| Compound | Symmetry | Theory | Remark | Result | experiment |
|---|---|---|---|---|---|
| BaV4O8 (barium vanadium oxide) | C2/m | r2SCAN+U | - | energy above hull 93 meV/atom; density 4.11 g/cm³ | - |
| Li2Ni5O10 (lithium nickel oxide) | C2/m | r2SCAN+U | - | energy above hull 53 meV/atom; density 4.66 g/cm³ | - |
| Tl2PrPmSe4 (thallium praseodymium promethium selenide) | P2/m | r2SCAN+rVV10 | 4f levels left out | energy above hull 1 meV/atom; density 6.90 g/cm³; formation energy with spin-orbit coupling -1.550 eV/atom | - |
| Li2Mo4O13 (lithium molybdenum oxide) | P-1 | DFT-r2SCAN | - | energy above hull 9 meV/atom; cohesive energy 5.45 eV/atom; density 4.01 g/cm³ | - |
| CsCoRuF6 (cesium cobalt ruthenium fluoride) | P-1 | r2SCAN+U | - | energy above hull 30 meV/atom; density 4.66 g/cm³ | - |
| AgFeCl5 (silver iron chloride) | C2/c | r2SCAN+U+rVV10 | - | energy above hull 66 meV/atom; density 3.08 g/cm³ | - |
| CsNa2TlF6 (cesium sodium thallium fluoride) | R3 | DFT-r2SCAN | - | energy above hull 51 meV/atom; cohesive energy 3.62 eV/atom; density 4.87 g/cm³; formation energy with spin-orbit coupling -2.590 eV/atom | - |
| NH4CaBr3 | Pnma | r2SCAN+rVV10 | - | energy above hull 0.0 meV/atom; cohesive energy 3.48 eV/atom; density 3.06 g/cm³ | - |
| BaNiRuO6 (barium nickel ruthenium oxide) | C2 | r2SCAN+U | - | energy above hull 85 meV/atom; density 5.13 g/cm³ | - |
| Ti(HPO3)2 | P-3 | r2SCAN+U+rVV10 | - | energy above hull 0.0 meV/atom; density 2.76 g/cm³ | - |
| Zn2PtO4 (zinc platinum oxide) | Imma | DFT-r2SCAN | - | energy above hull 13 meV/atom; cohesive energy 4.07 eV/atom; density 8.28 g/cm³; formation energy with spin-orbit coupling -1.233 eV/atom | - |
| ordered Cs0.5Rb1.5CuAs | Pm | r2SCAN+rVV10 | - | energy above hull 5 meV/atom; cohesive energy 2.63 eV/atom; density 4.45 g/cm³ | - |
| Rb3Os2Br9 | P63/mmc | r2SCAN+rVV10 | - | energy above hull 60 meV/atom; cohesive energy 3.35 eV/atom; density 5.39 g/cm³; formation energy with spin-orbit coupling -0.990 eV/atom | - |
| CaFeAsF | P4/nmm | DFT-r2SCAN | - | energy above hull 0.0 meV/atom; cohesive energy 4.63 eV/atom; density 4.79 g/cm³ | density 4.89 g/cm³ (ZrCuSiAs type, single crystal, X-ray density) |
| C12H12O4 | P2_1 | r2SCAN+rVV10 | - | energy above hull 203 meV/atom; cohesive energy 5.01 eV/atom; density 1.57 g/cm³ | - |
| orthorhombic perovskite NaOsO3 | - | DFT-r2SCAN | - | energy above hull 7 meV/atom; cohesive energy 4.98 eV/atom; density 8.03 g/cm³; formation energy with spin-orbit coupling -1.444 eV/atom | - |
| PbZrF6 (lead zirconium fluoride) | Fm-3m | DFT-r2SCAN | - | energy above hull 67 meV/atom; cohesive energy 5.18 eV/atom; density 3.83 g/cm³; formation energy with spin-orbit coupling -3.409 eV/atom | PbZrF6 (Cmme): density 5.9 g/cm³ |
| C9H21CuIN3 | P-1 | r2SCAN+rVV10 | - | energy above hull 108 meV/atom; cohesive energy 4.12 eV/atom; density 1.89 g/cm³; formation energy with spin-orbit coupling -0.162 eV/atom | - |
| CaSbF5 | Pbcm | DFT-r2SCAN | - | energy above hull 12 meV/atom; cohesive energy 4.51 eV/atom; density 4.41 g/cm³; formation energy with spin-orbit coupling -3.218 eV/atom | - |
| SrMg14FeO16 (strontium magnesium iron oxide) | Pmmm | r2SCAN+U | - | energy above hull 110 meV/atom; density 3.84 g/cm³ | - |
| Rb3La2AcTe6 | C2/m | r2SCAN+rVV10 | - | energy above hull 2 meV/atom; cohesive energy 4.23 eV/atom; density 5.12 g/cm³; formation energy with spin-orbit coupling -1.743 eV/atom | - |
| KAcNb6Cl18 (potassium actinium niobium chloride) | R3 | r2SCAN+rVV10 | - | energy above hull 6 meV/atom; cohesive energy 4.52 eV/atom; density 3.72 g/cm³; formation energy with spin-orbit coupling -1.868 eV/atom | - |
| SrLaON | R3m | DFT-r2SCAN | - | energy above hull 29 meV/atom; cohesive energy 5.56 eV/atom; density 5.87 g/cm³ | - |
| MgHg2Se2S | Cmc2_1 | r2SCAN+rVV10 | - | energy above hull 85 meV/atom; cohesive energy 2.61 eV/atom; density 6.38 g/cm³; formation energy with spin-orbit coupling -0.658 eV/atom | - |
| C10H20MoN2O2 | P-1 | r2SCAN+rVV10 | - | energy above hull 113 meV/atom; cohesive energy 4.43 eV/atom; density 1.73 g/cm³ | - |
| Fr2PoO3 | P-3 | r2SCAN+rVV10 | - | energy above hull 0.0 meV/atom; density 7.07 g/cm³; formation energy with spin-orbit coupling -1.336 eV/atom | - |
| Cu2GeS3 | Fdd2 | DFT-r2SCAN | - | energy above hull 12 meV/atom; cohesive energy 3.83 eV/atom; density 4.48 g/cm³ | Cu2GeS3 (tetragonal): density 4.45 g/cm³ |
| GdCu3Fe4O12 (gadolinium copper iron oxide) | Im-3 | r2SCAN+U | - | energy above hull 13 meV/atom; density 6.31 g/cm³ | - |
| MnTiV4O12 (manganese titanium vanadium oxide) | C2 | r2SCAN+U | - | energy above hull 58 meV/atom; density 3.33 g/cm³ | - |
| Rb2PdI2Cl4 | I4/mmm | r2SCAN+rVV10 | - | energy above hull 4 meV/atom; cohesive energy 2.88 eV/atom; density 4.08 g/cm³; formation energy with spin-orbit coupling -1.300 eV/atom | - |
| K2V3Br8 | C2/m | r2SCAN+U+rVV10 | - | energy above hull 41 meV/atom; density 3.68 g/cm³ | - |
| C20H19ClN2O | P1 | r2SCAN+rVV10 | - | energy above hull 158 meV/atom; cohesive energy 5.06 eV/atom; density 1.40 g/cm³ | - |